| Formula | Symmetry | Method | Result |
|---|---|---|---|
| La4BiSb2P | P2/m | r2SCAN+rVV10 | electrons per atom (filled shells, La 5d) 1.9; electrons per atom (filled shells, La 4f) 0.2; band centre from the Fermi level (filled shells, La 4f) -1.19 eV; electrons per atom (filled shells, Bi 6s) 1.5; band centre from the Fermi level (filled shells, Bi 6s) -10.19 eV; electrons per atom (filled shells, Bi 6p) 3.7 |
| LiTlSrO3 | P21/m | r²SCAN | electrons per atom (filled shells, Tl 6s) 0.9; band centre from the valence band top (filled shells, Tl 6s) -5.05 eV; electrons per atom (filled shells, Tl 6p) 0.8; band centre from the valence band top (filled shells, Tl 6p) -2.48 eV; electrons per atom (filled shells, O 2p) 5.2; band centre from the valence band top (filled shells, O 2p) -1.42 eV |
| C3H14F5N | P-1 | r2SCAN+rVV10 | electrons per atom (filled shells, C 2p) 3.2; band centre from the valence band top (filled shells, C 2p) -2.02 eV; electrons per atom (filled shells, H 1s) 0.6; band centre from the valence band top (filled shells, H 1s) -3.60 eV; electrons per atom (filled shells, N 2p) 3.8; band centre from the valence band top (filled shells, N 2p) -5.28 eV |
| ScHfPd4Si2 | Amm2 | r²SCAN | electrons per atom (filled shells, Si 3p) 3.0; band centre from the Fermi level (filled shells, Si 3p) -4.08 eV |